First-principles data

r2SCAN+rVV10 gives Rb2AgAsS4 (P-1) an electrons per atom (filled shells, As 4p) of 2.7, an electrons per atom (filled shells, S 3p) of 4.8 and a band centre from the valence band top (filled shells, S 3p) of -2.05 eV.

r2SCAN+rVV10 predicts that TlGdS2 (R-3m) has a mean Bader charge (Tl) of 0.61 e, a mean Bader charge (Gd) of 1.92 e and a mean Bader charge (S) of -1.26 e.

DFT (r2SCAN) predicts that LaTiTaIr2 (I-4m2) has a states at the Fermi level per eV per atom of its element (La 5d) of 0.76, a states at the Fermi level per eV per atom of its element (La 4f) of 0.068, a states at the Fermi level per eV per atom of its element (Ti 3d) of 0.72, a states at the Fermi level per eV per atom of its element (Ta 5d) of 0.56 and a states at the Fermi level per eV per atom of its element (Ir 5d) of 0.16.

DFT (r2SCAN) predicts that a neutral O interstitial in TaNi14Zn (P4/mmm) (32-atom cell) has a density of states within about 0.4 eV of the Fermi level of 0.963 states/eV per atom, a spin polarisation near the Fermi level of -62.42 %, a net spin moment of the cell of 13.64 μB and a largest spin moment on one atom of 0.923 μB.

DFT (r2SCAN) gives Cs2Al2GeSi (P4mm) a states at the Fermi level per eV per atom of its element (Al 3p) of 0.052, a states at the Fermi level per eV per atom of its element (Ge 4s) of 0.004, a states at the Fermi level per eV per atom of its element (Ge 4p) of 0.36 and a states at the Fermi level per eV per atom of its element (Si 3p) of 0.33.

r2SCAN+D3(BJ) gives Ti4S5Te3 (P3m1) (under uniaxial strain of +2.4% in the [11-20] direction, other dimensions fixed) a calculated band gap of 0.00 eV.

DFT (PBEsol) gives CaGeSe2O8 (R-3m) a hole mass (harmonic mean over directions) of 1.399 m_e.

r2SCAN with HSE06 band edges predicts that Ca_Bi in Ca2BiVO6 (Cmc21) (Δμ at the growth limit of lowest defect ΔHf) has a formation energy with Fermi level at valence band top (charge -1) of 2.00 eV.

hybrid DFT (HSE06) predicts that the Al_Si–V_Si center in Si has a binding energy (positive if they attract) (Fermi level at the valence band's top) of 1.63 eV, a binding energy (positive if they attract) (Fermi level at mid-gap) of 1.24 eV and a binding energy (positive if they attract) (between neutral defects) of 1.65 eV.

r2SCAN+rVV10 gives InPuCl4 (C2/c) a volume of 30.4 Å³/atom.

DFT (r2SCAN) gives V2MoGe6 (C222) a field gradient Vzz (V) of 0.89 ×10²¹ V/m², a field gradient's asymmetry (V) of 0.36, a quadrupole coupling size (V) of 1.12 MHz, a highest NQR line (V) of 0.236 MHz, a field gradient Vzz (Mo) of -1.33 ×10²¹ V/m² and a field gradient's asymmetry (Mo) of 0.67.

vdW-DF-C09 gives PtTe2 (P-3m1) a density of states within about 0.2 eV of the Fermi level of 0.460 states/eV per atom.